DFT results

Calculations on ordered NaI0.25Cl0.75 (P6_3/mmc) with PBE yield a G of 4.1 GPa and an E-modulus of 11 GPa.
With r2SCAN+rVV10, we obtain for Cs2AuSbCl6 (Fm-3m) a G of 4.7 GPa and an E-modulus of 13.6 GPa.
Calculations on Cs2Te5 (Cmcm) with r2SCAN+rVV10 yield a G of 8 GPa and an E-modulus of 21 GPa.
With r2SCAN+U, we obtain for MoO4P (Cmcm) a G of 59 GPa and an E-modulus of 151 GPa.
With r2SCAN, we obtain for TaVO5 (P4/nmm) a G of 58 GPa and an E-modulus of 151 GPa.
With r2SCAN, we obtain for Cu2S4SnZn (Pm) a G of 24 GPa and an E-modulus of 66 GPa.
Calculations on Li2N2Th (P-3m1) with r2SCAN yield a G of 65 GPa and an E-modulus of 165 GPa.
With PBE, we obtain for Ti5NbSb2 (P-4m2) a G of 20 GPa and an E-modulus of 57 GPa.